DFT results

According to anisotropic Eliashberg theory in r2SCAN, Mo1 N1 Nb1 in I4₁md, #109 (spin-orbit: if heavy) has a T_c (anisotropic Eliashberg, r2SCAN, any SOC correction included) of 3.5 K. At the anisotropic Eliashberg theory in r2SCAN level, Ga2 S1 in P3̄m1, #164 shows a T_c (anisotropic Eliashberg, r2SCAN, any SOC correction included) of 6.9 K.